DFT results

AuYOSe (#129); DFT (r2SCAN); electrons per atom (filled shells, Y 4d): 1.3; band centre from the valence band top (filled shells, Y 4d): -3.66 eV; electrons per atom (filled shells, Au 5d): 9.7; band centre from the valence band top (filled shells, Au 5d): -3.43 eV; electrons per atom (filled shells, O 2p): 4.9; band centre from the valence band top (filled shells, O 2p): -3.47 eV
Cu6La6O17 (#12); DFT (r2SCAN); electrons per atom (filled shells, O 2p): 4.8; band centre from the Fermi level (filled shells, O 2p): -2.59 eV